Crystal	Symmetry	Case	Theory	Remark	Result
Ba3Si2B6O16	P-1	Be on B's site, site 2i at 0.32 0.76 0.3, in the growth that favours it most	r2SCAN with HSE06 band edges	-	formation energy with Fermi level at valence band top (charge +1) 1.70 eV; formation energy with Fermi level at valence band top (charge 0) 1.60 eV; formation energy with Fermi level at valence band top (charge -1) 2.81 eV
α-Ga2O3	R-3c	O vacancy, in the growth that favours it most	r2SCAN with HSE06 band edges	further charges may be stable	formation energy with Fermi level at valence band top (charge +2) -4.38 eV; formation energy with Fermi level at valence band top (charge +1) -1.14 eV; formation energy with Fermi level at valence band top (charge 0) 1.95 eV
Sr3In2P4	Pnnm	In on Sr's site, site 2a at 0 0 0, in the growth that favours it most	r2SCAN+rVV10 with HSE06 band edges	-	formation energy with Fermi level at valence band top (charge +1) 0.41 eV; formation energy with Fermi level at valence band top (charge -1) 2.54 eV
Sr2ZnSbP	No. 11	Sb_P center, in the growth that favours it most	r2SCAN+rVV10 with HSE06 band edges	-	formation energy with Fermi level at valence band top (charge +2) 1.80 eV; formation energy with Fermi level at valence band top (charge +1) 1.21 eV; formation energy with Fermi level at valence band top (charge 0) 0.82 eV
BaCaMgSbP	No. 36	Vac_Mg center, in the growth that favours it most	r2SCAN+rVV10 with HSE06 band edges	further charges may be stable	formation energy with Fermi level at valence band top (charge +4) 2.42 eV; formation energy with Fermi level at valence band top (charge +3) 2.33 eV; formation energy with Fermi level at valence band top (charge +2) 2.40 eV; formation energy with Fermi level at valence band top (charge +1) 2.95 eV; formation energy with Fermi level at valence band top (charge -2) 3.05 eV
CdBeS2	I-42d	In on Cd's site, in the growth that favours it most	r2SCAN with HSE06 band edges	-	formation energy with Fermi level at valence band top (charge +1) -1.70 eV; formation energy with Fermi level at valence band top (charge -1) 4.33 eV
BaSr2GaO4F	No. 140	N_O center, in the growth that favours it most	r2SCAN with HSE06 band edges	-	formation energy with Fermi level at valence band top (charge +2) -1.05 eV; formation energy with Fermi level at valence band top (charge 0) 1.91 eV; formation energy with Fermi level at valence band top (charge -1) 4.58 eV
BaZrN2	No. 129	Zr_Ba center, in the growth that favours it most	r2SCAN with HSE06 band edges	further charges may be stable	formation energy with Fermi level at valence band top (charge +2) -1.49 eV; formation energy with Fermi level at valence band top (charge 0) 2.63 eV